Calculated properties

| formula | space group | functional | result |
|---|---|---|---|
| MnAuZn | P-62m | r2SCAN meta-GGA | energy above hull 22 meV/atom; cohesive energy 2.96 eV/atom; states at Fermi level 0.40 per eV per atom; unenhanced Sommerfeld coefficient 2.85 mJ/(mol K²); density 11.04 g/cm³; formation energy with spin-orbit coupling -0.271 eV/atom |
| Au-alloyed Pd3In7 (Au site fraction 1/6 on the Pd sublattice) | - | r2SCAN meta-GGA | volume change on forming from the elements -5.73 %; heat of formation -0.425 eV/atom; energy above competing phases 0.0087 eV/atom |